First-principles data

1. rhombohedral Ta$_8$Co$_3$NiAl$_{12}$ (R-3m, rhombohedral): DFT-r2SCAN unit cell volume (hexagonal axes, Z = 3) 1047 Å³, volume per atom 14.55 Å³
2. tetragonal Sr$_4$ThO$_4$N (I4/mmm, tetragonal): r2SCAN+rVV10 unit cell volume (Z = 2) 338.6 Å³